| Formula | Symmetry | Case | Functional | Remark | Result | observed |
|---|---|---|---|---|---|---|
| Sc<sub>8</sub>P<sub>3</sub>Te<sub>4</sub>Se | R-3m | - | r²SCAN | - | mean imaginary part of the interband dielectric function from 800 to 2500 nm 8.2 | - |
| Sr4Ir4Ga2SiGe | I4mm | -1.2% uniaxial strain along [100] | GGA-PBEsol | - | mean atomic volume 22.5 Å³/atom | - |
| BeZnSe<sub>2</sub> | I-42d | - | r²SCAN | - | mean electronic dielectric constant ε<sub>∞</sub> 5.997; directionally averaged long-wavelength refractive index 2.449; Δn (n<sub>e</sub> − n<sub>o</sub>) -0.032 | - |
| TaWTeSe<sub>3</sub> | Pm | - | HSE | - | max. abs. magnetic moment per W atom (within atomic spheres) 0.28 μB | - |
| Pd<sub>12</sub>Cu<sub>6</sub>Te | R-3 | - | r²SCAN | - | maximum ρλ over the transport axes 16.9 ×10⁻¹⁶ Ω m² | - |
| Mg3TeO6 | R-3 | - | r²SCAN | - | per cent change in a-axis length for a unit-cell volume change of 1 per cent 0.31; percent change in lattice parameter c per 1% change in volume 0.38 | - |
| Ag<sub>3</sub>SnF<sub>7</sub> | Cm | - | r²SCAN | has imaginary modes | softest phonon mode frequency (negative if unstable) -21 cm⁻¹; highest lattice vibrational frequency 571 cm⁻¹; maximum longitudinal phonon frequency at the Gamma point 571 cm⁻¹ | - |
| Pd<sub>2</sub>Au<sub>2</sub>Zn<sub>7</sub> | C2/m | - | r²SCAN | - | mean imaginary part of the interband dielectric function from 800 to 2500 nm 44 | - |
| GaTaO<sub>4</sub> | Cmmm | - | r²SCAN | - | bulk modulus B<sub>0</sub> 219 GPa | - |
| HfZr2Ni2AuZn3 | Amm2 | - | r²SCAN | - | partial DOS of Hf 5d states at E<sub>F</sub> per eV and Hf atom 0.81; partial DOS of Zr 4d states at E<sub>F</sub> per eV and Zr atom 0.88; partial DOS of Ni 3d states at E<sub>F</sub> per eV and Ni atom 0.34; partial DOS of Au 5d states at E<sub>F</sub> per eV and Au atom 0.068; partial DOS of Zn 3d states at E<sub>F</sub> per eV and Zn atom 0.009 | - |
| GeSe0.5S1.5 | Fdd2 | random alloy | r2SCAN+rVV10 | - | mean atomic volume 26.3 Å³/atom | - |
| BaGa(BO<sub>3</sub>)F<sub>2</sub> | P6<sub>3</sub>/m | - | r²SCAN | - | formation energy from the elements -3.06 eV per atom | - |
| Sr3BiAlO6 | P21/c | - | r²SCAN | - | electric field gradient (EFG) V<sub>zz</sub> at bismuth nuclei -52.0 ×10²¹ V/m²; EFG asymmetry parameter η at the Bi site 0.22; Bi quadrupolar coupling constant C<sub>Q</sub> (absolute value) 531 MHz; highest nuclear quadrupole resonance frequency of bismuth 88.1 MHz; electric field gradient (EFG) V<sub>zz</sub> at aluminum nuclei 3.01 ×10²¹ V/m²; EFG asymmetry parameter η at the Al site 0.14 | - |
| ordered TlBr<sub>0.5</sub>Cl<sub>0.5</sub> | Fm-3m | - | r2SCAN+rVV10 | - | formation energy from the elements -1.08 eV per atom | - |
| Pt<sub>2</sub>Al | I4/mmm | - | GGA-PBEsol | - | room-temperature resistivity 4.9 μΩ·cm | - |
| C<sub>36</sub>H<sub>30</sub>Br<sub>2</sub>MnO<sub>2</sub>P<sub>2</sub> | P1 | - | HSE | - | theoretical direct band gap 4.21 eV | - |
| Tl<sub>2</sub>Y<sub>2</sub>ZrSe<sub>6</sub> | C2/m | - | r2SCAN+rVV10 | - | density-of-states mass of conduction electrons 1.3 m0; CB effective density of states at room temperature 3.5e+19 cm⁻³; splitting between the lowest and second-lowest conduction bands 0.18 eV; hole effective mass 0.42 m0; effective hole mass for density of states calculations 0.49 m0; N<sub>v</sub> at room temperature 8.7e+18 cm⁻³ | - |
| Ca<sub>19</sub>In<sub>8</sub>N<sub>7</sub>(100) | Fm-3m | Ca<sub>9</sub>N<sub>5</sub>-terminated, with 5 Ca beneath | r²SCAN | - | work function 2.75 eV | - |
| Mg3Ru | I4/mmm | (100) surface, 10.2 Å film | r²SCAN | doubtful: the cell's symmetry or starting geometry may have kept it from a lower structure | E<sub>surf</sub> 1.13 J/m² | - |
| BaMnRhAs2 | I-4m2 | - | r²SCAN | - | maximum ρλ over the transport axes 49.7 ×10⁻¹⁶ Ω m² | - |
| HgBeTe2 | I-42d | - | r²SCAN | - | Kurtz–Perry effective second-harmonic generation coefficient d<sub>KP</sub> 79.7 pm/V; largest nonlinear optical coefficient d with fundamental and second harmonic polarised in the same direction 109 pm/V; Miller coefficient 0.132 pm/V | - |
| ordered Cd<sub>0.25</sub>Zn<sub>0.75</sub>Se | P-4m2 | - | r2SCAN and r2SCAN+rVV10 | signs depend on the cell's orientation | Pockels tensor component r<sub>51</sub> (electronic part) 2.34 pm/V; Pockels tensor component r<sub>13</sub> (electronic part) 2.35 pm/V | - |
| Tl<sub>5</sub>PaTe<sub>4</sub> | C2/m | - | r2SCAN+rVV10 | - | net magnetization 0.00 μ_B/atom | - |
| CdSiP<sub>2</sub> | Pna2<sub>1</sub> | - | r2SCAN+rVV10 | - | net magnetization 0.00 μ_B/atom | - |
| Li<sub>2</sub>MgHfSe<sub>4</sub> | P2/m | - | r²SCAN | - | effective electron mass in the b direction 0.21 m0; [101]-direction electron mass 0.71 m0; [10−1]-direction electron mass 17 m0 | - |
| M-YTaO<sub>4</sub>(110) | C2/c | 14.2 Å film | DFT-LDA | doubtful: it includes the strain energy of another functional's geometry | E<sub>surf</sub> 1.32 J/m² | - |
| β-Ga2O3 | C2/m | - | r²SCAN | - | bulk modulus B<sub>0</sub> 182 GPa | bulk modulus = 185 GPa (β, single crystal) |
| Pd<sub>3</sub>Pb on gallium nitride (0001) | - | - | r²SCAN | - | interface energy per unit area 0.93 J/m² | - |
| Y4InSe3 | Cmmm | - | r2SCAN+rVV10 | - | ⟨V<sub>Bader</sub>⟩(In) 38.1 Å^3; ⟨V<sub>Bader</sub>⟩(Y) 16.6 Å^3; ⟨V<sub>Bader</sub>⟩(Se) 32.4 Å^3 | - |
| LiTl<sub>2</sub>Os<sub>3</sub>O<sub>12</sub> | R-3m | - | r²SCAN | - | theoretical VBM–CBM gap 0.00 eV | - |
| CaInO<sub>6</sub>I | P312 | - | HSE | - | lowest zone-centre optic mode frequency (negative when imaginary) 102.7 cm⁻¹ | - |
| Rb<sub>3</sub>ZnO<sub>3</sub> | C2/m | - | HSE | - | theoretical VBM–CBM gap 0.96 eV | - |